{"formula": "Y2Ru5Al9", "sg": "I4/mmm", "xc": "r2SCAN meta-GGA", "E_hull [meV atom⁻¹]": 4, "atomization energy per atom [eV/atom]": 5.23, "N(EF) [per eV per atom]": 0.16, "band value of the electronic specific heat coefficient [mJ/(mol K²)]": 6.1, "volumetric mass density [g/cm3]": 6.11}
{"formula": "V6CrGa", "sg": "Amm2", "xc": "r2SCAN meta-GGA", "E_hull [meV atom⁻¹]": 69, "atomization energy per atom [eV/atom]": 4.37, "N(EF) [per eV per atom]": 1.10, "band value of the electronic specific heat coefficient [mJ/(mol K²)]": 20.80, "volumetric mass density [g/cm3]": 6.74}